ScZrRhCu (F-43m), at 3 GPa
functional: PBEsol
remark: without LO-TO splitting
highest phonon wavenumber at q = 0 (without LO–TO splitting): 239 cm⁻¹